Simulation summary

Within r²SCAN+rVV10, triclinic C$_8$H$_8$O$_2$ [P$\bar{1}$, No. 2] is found to have a B/G of 2.12, a longitudinal sound velocity v$_L$ of 3.99 km/s, a shear sound velocity of 2.15 km/s, a Debye velocity of 2.40 km/s, a Θ$_D$ of 345 K and an amorphous limit of the lattice thermal conductivity of 1.1 W m-1 K-1.
cubic Ca$_4$MgAg [F$\bar{4}$3m, No. 216] was studied in DFT (r2SCAN) (remark: metallic, and in good metals electrons carry most of the heat), where its B/G equals 2.28, its longitudinal sound velocity v$_L$ equals 4.15 km/s, its shear sound velocity equals 2.18 km/s, its Debye velocity equals 2.44 km/s, its Θ$_D$ equals 225 K and its amorphous limit of the lattice thermal conductivity equals 0.46 W m-1 K-1.
CuIr₂B [Cmcm] was studied in DFT (r2SCAN) (remark: metallic, and in good metals electrons carry most of the heat), where its B/G equals 2.65, its longitudinal sound velocity v$_L$ equals 4.96 km/s, its shear sound velocity equals 2.49 km/s, its Debye velocity equals 2.79 km/s, its Θ$_D$ equals 365 K and its amorphous limit of the lattice thermal conductivity equals 1.1 W m-1 K-1.
trigonal LaIrSbO$_6$ [P312, No. 149] was studied in DFT (r2SCAN), where its B/G equals 2.78, its longitudinal sound velocity v$_L$ equals 5.47 km/s, its shear sound velocity equals 2.70 km/s, its Debye velocity equals 3.03 km/s, its Θ$_D$ equals 374 K and its amorphous limit of the lattice thermal conductivity equals 1.0 W m-1 K-1.
Within DFT (r2SCAN), Ta3Mo [P21/m] (remark: metallic, and in good metals electrons carry most of the heat) is found to have a B/G of 2.91, a longitudinal sound velocity v$_L$ of 4.55 km/s, a shear sound velocity of 2.21 km/s, a Debye velocity of 2.48 km/s, a Θ$_D$ of 285 K and an amorphous limit of the lattice thermal conductivity of 0.74 W m-1 K-1.
cubic Ho$_5$Mg$_{24}$ [I$\bar{4}$3m, No. 217] was studied in DFT (r2SCAN) (remark: metallic, and in good metals electrons carry most of the heat), where its B/G equals 1.76, its longitudinal sound velocity v$_L$ equals 4.73 km/s, its shear sound velocity equals 2.69 km/s, its Debye velocity equals 2.99 km/s, its Θ$_D$ equals 307 K and its amorphous limit of the lattice thermal conductivity equals 0.67 W m-1 K-1.
Within r²SCAN+rVV10, monoclinic C$_{12}$H$_{16}$CaK$_2$N$_{12}$O$_{16}$ [C2/m, No. 12] is found to have a B/G of 3.86, a longitudinal sound velocity v$_L$ of 4.52 km/s, a shear sound velocity of 1.99 km/s, a Debye velocity of 2.24 km/s, a Θ$_D$ of 312 K and an amorphous limit of the lattice thermal conductivity of 1.0 W m-1 K-1.
Within DFT (r2SCAN), La3Ga4Al4 [Immm] (remark: metallic, and in good metals electrons carry most of the heat) is found to have a B/G of 1.39, a longitudinal sound velocity v$_L$ of 5.16 km/s, a shear sound velocity of 3.13 km/s, a Debye velocity of 3.45 km/s, a Θ$_D$ of 365 K and an amorphous limit of the lattice thermal conductivity of 0.80 W m-1 K-1.
Within DFT (r2SCAN), rhombohedral Sr$_3$WO$_6$ [R$\bar{3}$, No. 148] is found to have a B/G of 2.67, a longitudinal sound velocity v$_L$ of 5.24 km/s, a shear sound velocity of 2.62 km/s, a Debye velocity of 2.93 km/s, a Θ$_D$ of 347 K and an amorphous limit of the lattice thermal conductivity of 0.92 W m-1 K-1.
Within DFT (r2SCAN), tetragonal LaMgGe [P4/nmm, No. 129] (remark: metallic, and in good metals electrons carry most of the heat) is found to have a B/G of 1.41, a longitudinal sound velocity v$_L$ of 4.71 km/s, a shear sound velocity of 2.84 km/s, a Debye velocity of 3.14 km/s, a Θ$_D$ of 321 K and an amorphous limit of the lattice thermal conductivity of 0.68 W m-1 K-1.
Sr4Ta2O9 [P63/m] was studied in DFT (r2SCAN), where its B/G equals 2.15, its longitudinal sound velocity v$_L$ equals 5.06 km/s, its shear sound velocity equals 2.71 km/s, its Debye velocity equals 3.03 km/s, its Θ$_D$ equals 360 K and its amorphous limit of the lattice thermal conductivity equals 0.93 W m-1 K-1.
Within DFT (r2SCAN), ScCrRh4Ga2 [P4/mmm] (remark: metallic, and in good metals electrons carry most of the heat) is found to have a B/G of 2.33, a longitudinal sound velocity v$_L$ of 5.65 km/s, a shear sound velocity of 2.95 km/s, a Debye velocity of 3.31 km/s, a Θ$_D$ of 406 K and an amorphous limit of the lattice thermal conductivity of 1.1 W m-1 K-1.